Crystal & Space group & System & Method & Result \\
\hline
AuGaTe2 & I-42d, No. 122 & - & DFT-r2SCAN & lowest Γ-point phonon frequency excluding acoustic modes (imaginary reported as negative) 19.65 cm^-1 \\
CoInSb & F-43m, No. 216 & - & DFT-PBEsol & lowest Γ-point phonon frequency excluding acoustic modes (imaginary reported as negative) 144.0 cm^-1; λep 0.355; electron mean free path at 300 K 7.309 nm \\
PdPtAgGa & I4/mmm, No. 139 & (001) in-plane biaxial strain of -2% & DFT-r2SCAN & lowest Γ-point phonon frequency excluding acoustic modes (imaginary reported as negative) 77.41 cm^-1 \\
HfPb2GeO8 & Cmm2 & on the lattice of HfSn2GeO8 & DFT-PBEsol & lowest Γ-point phonon frequency excluding acoustic modes (imaginary reported as negative) -72.47 cm^-1 \\
PtSSe & R-3m & - & r2SCAN+D3(BJ) & lowest Γ-point phonon frequency excluding acoustic modes (imaginary reported as negative) 30.85 cm^-1 \\
KBaAgVSe4 & I-4, No. 82 & - & DFT-r2SCAN & lowest Γ-point phonon frequency excluding acoustic modes (imaginary reported as negative) 24.80 cm^-1 \\
L12 TiPd3 & Pm-3m & +1.5% uniaxial strain along [111] & MEAM (force field) & lowest Γ-point phonon frequency excluding acoustic modes (imaginary reported as negative) 129.5 cm^-1 \\
Fe5Co & Cmmm, No. 65 & - & DFT-r2SCAN & lowest Γ-point phonon frequency excluding acoustic modes (imaginary reported as negative) 175.6 cm^-1 \\
ordered ZnSe0.75Te0.25 & R3m, No. 160 & - & PET-OMat-S (machine-learned potential) & lowest Γ-point phonon frequency excluding acoustic modes (imaginary reported as negative) 36.30 cm^-1 \\
Rb3AuC4N4 & R3c & on the lattice of K3AuC4N4 & DFT-r2SCAN & lowest Γ-point phonon frequency excluding acoustic modes (imaginary reported as negative) 28.59 cm^-1; mean clamped-ion dielectric constant 2.708; long-wavelength refractive index n∞ averaged over polarisation directions 1.646; birefringence (ne − no) -0.016 \\
ZrNb2CN2 & I4mm & - & PET-MAD-S 1.6 (machine-learned potential) & lowest Γ-point phonon frequency excluding acoustic modes (imaginary reported as negative) 134.2 cm^-1 \\
MgHgZnCdTe4 & Cm & -2% biaxial strain in the (010) plane & SevenNet-l3i5 (machine-learned potential) & lowest Γ-point phonon frequency excluding acoustic modes (imaginary reported as negative) 20.68 cm^-1 \\